DFT results

[DFT (r2SCAN)] LaCu2InO4 (space group P-3m1): V/N = 16.0 Å3/atom
[PET-OMat-S (machine-learned potential)] BaRh2Zn2 (space group I4/mmm): V/N = 21.2 Å3/atom
[DFT (r2SCAN)] amorphous Zr41Ca27Hf23Cu9 (remark: a learned potential made the glass): density = 5.985 g/cm^3, average coordination number Z = 11.883, mean nearest-neighbour bond distance = 3.303 Å, formation energy per atom = 0.209 eV per atom
[DFT (r2SCAN)] La2Ga (space group Pnma): La 5d partial density of states at the Fermi level per eV per La atom = 0.65, La 4f partial density of states at the Fermi level per eV per La atom = 0.087, Ga 4s partial density of states at the Fermi level per eV per Ga atom = 0.027, Ga 4p partial density of states at the Fermi level per eV per Ga atom = 0.25
[AM05] Hf2PtNiSi4 (space group Pm), +0.75% (001) biaxial strain: DOS within ~0.2 eV of EF = 0.298 states/eV per atom, total energy per atom referenced to zero strain = 1.218 meV per atom, mean in-plane normal stress in the tension-positive convention = 1.804 GPa
[DFT (r2SCAN)] Sr5Ga6O14 (space group P2_1/c), T = 600 K: single-grain lattice thermal conductivity κl (a axis, 100 nm grain) = 1.1 W/m·K, lattice thermal conductivity along the b axis within a single 100 nm grain = 1.1 W/m·K, lattice thermal conductivity along the c axis within a single 100 nm grain = 0.84 W/m·K
[r2SCAN+rVV10] Ba3Bi2F (space group Cmcm): compression modulus = 34 GPa
[DFT (r2SCAN)] CaZn2Si2O7·H2O (space group Aea2): EFG tensor eigenvalue Vzz for Ca = 1.81 ×10²¹ V/m², EFG asymmetry (Ca) = 0.84, absolute value of the nuclear quadrupole coupling constant of calcium = 1.78 MHz, maximum calcium nuclear quadrupole resonance (NQR) frequency = 0.353 MHz, EFG tensor eigenvalue Vzz for Zn = -3.11 ×10²¹ V/m², EFG asymmetry (Zn) = 0.74